DFT results

DFT (PBE) run on SnF2 [Fm-3m] finished: cell volume (12 atoms) = 208.1 Å³